Simulation summary

r2SCAN+U shifted to the HSE06 gap run on V2TiK3O8 (C2/m, no. 12) finished: refractive index at long wavelengths = 2.09, electronic permittivity = 4.38, refractive index at 589 nm = 2.97, birefringence at long wavelengths = 0.162, birefringence at 589 nm = 1.825